Calculated properties

Crystal & Space group & Theory & Result \\
\hline
LiAgCl2 & P-4m2 & AFQMC & energy of cohesion 3.145 eV/atom \\
Ca$_{10}$Ti$_{9}$H$_{4}$O$_{26}$ & Pm & r2SCAN+U & shear elastic modulus 76 GPa; Young's modulus 192 GPa \\
WCo$_{3}$ (10$\bar{1}$2) surface & P$\bar{6}$m2 & DFT-r2SCAN & surface energy per unit area 2.23 J m-2 \\
Sr$_{2}$Pd$_{5}$Cu$_{2}$Bi & P4/mbm & DFT-r2SCAN & principal component of the electric field gradient at the strontium site -3.04 ×10²¹ V/m²; η of the EFG at Sr 0.99; size of the Sr NMR quadrupolar coupling C$_{Q}$ 22.4 MHz; highest-frequency Sr NQR line 3.43 MHz; principal component of the electric field gradient at the copper site -6.10 ×10²¹ V/m²; η of the EFG at Cu 0.46 \\